## KAlP4O12 [C2/m, monoclinic]
DFT-r2SCAN results
50 K vibrational entropy: 22 J/(mol K)
100 K vibrational entropy: 74 J/(mol K)
200 K vibrational entropy: 184 J/(mol K)
298 K vibrational entropy: 281 J/(mol K)
600 K vibrational entropy: 511 J/(mol K)
1000 K vibrational entropy: 716 J/(mol K)

## Ba2PdPt3 [R-3m]
DFT-r2SCAN results
energy above hull (E_hull): 0.0 meV atom⁻¹
cohesive energy E_c: 5.03 eV atom⁻¹
DOS at the Fermi level: 0.30 per eV per atom
Sommerfeld constant without mass enhancement: 4.32 mJ/(mol K²)
theoretical density: 12.55 g/cm3
spin-orbit-corrected formation energy per atom: -0.784 eV atom⁻¹

## HfZr3C2 [P-3m1, trigonal]
r²SCAN, harmonic results
lattice vibrational entropy (r2SCAN, T = 298 K): 145.2 J/(mol K)
max. phonon frequency at q = 0 (r2SCAN, without NAC): 570 cm-1
frequency of the leading phonon instability in r²SCAN (negative, 0 if no mode is unstable): 0 cm-1
lowest Γ-point optical phonon frequency (r2SCAN, negative if imaginary): 131 cm-1
r²SCAN mean phonon frequency: 289 cm-1
E_ZPE (r2SCAN): 53.7 meV atom⁻¹

## Sc3Pt2AuIn3 [P-62m]
DFT-r2SCAN results
energy above hull (E_hull): 2 meV atom⁻¹
cohesive energy E_c: 4.72 eV atom⁻¹
DOS at the Fermi level: 0.39 per eV per atom
Sommerfeld constant without mass enhancement: 8.19 mJ/(mol K²)
theoretical density: 10.04 g/cm3
spin-orbit-corrected formation energy per atom: -0.940 eV atom⁻¹

## YCu2O4 [I4_1/a, tetragonal], (001) biaxial strain, ε = +1.5%
PBEsol+DMFT results
Sommerfeld coefficient γ: 18.543 mJ/(mol K²)

## Y3SnTe2 [Immm, orthorhombic]
r²SCAN+rVV10 results
energy above hull (E_hull): 0.0 meV atom⁻¹
cohesive energy E_c: 5.01 eV atom⁻¹
DOS at the Fermi level: 0.31 per eV per atom
Sommerfeld constant without mass enhancement: 4.44 mJ/(mol K²)
theoretical density: 6.02 g/cm3
spin-orbit-corrected formation energy per atom: -1.421 eV atom⁻¹

## Sr2ZnO2(SeO4) [P2_1, monoclinic]
PET-MAD, harmonic, on a structure that the potential relaxed and DFT didn't results
upper edge divided by lower edge of the lowest-frequency gap in the phonon spectrum computed with a machine-learning force field (1 without a gap): 1.17
E_ZP (ML potential): 61.5 meV atom⁻¹
vibrational entropy at 298 K from a machine-learning potential: 243 J/(mol K)

## Rh10ZnCd [I4/mmm]
PBEsol+DMFT results
Sommerfeld coefficient γ: 47.46 mJ/(mol K²)